Calculated properties

[HSE06 + SOC] AgAlS4Sn (space group Imma): intrinsic carrier density at 900 K = 1.8e+16 per cm³
[hybrid DFT (HSE06)] CuErPb (space group P63mc): intrinsic carrier density at room temperature = 5e+20 per cm³, intrinsic carrier density at 600 K = 5.2e+20 per cm³, intrinsic carrier density at 900 K = 5.5e+20 per cm³
[HSE06 + SOC] HfP2 (space group Pnma): intrinsic carrier density at room temperature = 3.9e+20 per cm³, intrinsic carrier density at 600 K = 4.2e+20 per cm³, intrinsic carrier density at 900 K = 4.7e+20 per cm³
[r²SCAN + SOC] Na2O4Os (space group P-62m) (remark: The undoped crystal's own electrons and holes change the coefficient by 10 μV/K or more up to 10¹⁹ per cm³ at 600 K and up to 10²⁰ at 900 K, and the second set's often at heavier doping and lower temperature too. Those values hang on the gap, and on giving electrons and holes the same relaxation time. r2SCAN usually makes a gap too narrow. HSE06 gives these bands a gap of 1.79 eV): intrinsic carrier density at room temperature = 2.6e+16 per cm³, intrinsic carrier density at 600 K = 1.1e+19 per cm³, intrinsic carrier density at 900 K = 9.4e+19 per cm³
[HSE06 + SOC] Ca4GeP4 (space group P42/nmc): intrinsic carrier density at 600 K = 3e+16 per cm³, intrinsic carrier density at 900 K = 7.6e+17 per cm³
[HSE06 + SOC] AgPS (space group Pnma): intrinsic carrier density at 600 K = 1.6e+16 per cm³, intrinsic carrier density at 900 K = 5e+17 per cm³
[HSE06 + SOC] ordered ZnSnAs0.5P1.5 (space group C2): intrinsic carrier density at 900 K = 4e+15 per cm³
[r²SCAN + SOC] AsNiTa (space group Pnma) (remark: The undoped crystal's own electrons and holes change the coefficient by 10 μV/K or more up to 10²¹ per cm³ at 300 K, up to 10²¹ at 600 K and up to 10²¹ at 900 K, and the second set's often at heavier doping and lower temperature too. Those values hang on the overlap, and on giving electrons and holes the same relaxation time. r2SCAN can close a real gap. HSE06 gives these bands no gap): intrinsic carrier density at room temperature = 1.8e+20 per cm³, intrinsic carrier density at 600 K = 3.1e+20 per cm³, intrinsic carrier density at 900 K = 5.5e+20 per cm³